SmTi4N6 (space group C2/m, monoclinic) (double counting: following, bands: r2scan, kelvin: 600, wavelength: 633) was studied in r2SCAN+DMFT at 600 K with a U on the anions (remark: 4f levels left out), where its paramagnet's gap in DMFT's optics equals 0.0 eV, its reflectance at 633 nm by DMFT equals 23 %, its absorption coefficient at 633 nm by DMFT equals 6.6 per μm, its weight of the conductivity under 0.5 eV by DMFT, as a share of the bands' equals 93 %, its solar absorptance of a metal's flat surface by DMFT equals 70 % and its daylight transmittance of a metal's 10 nm film by DMFT equals 60.6 %.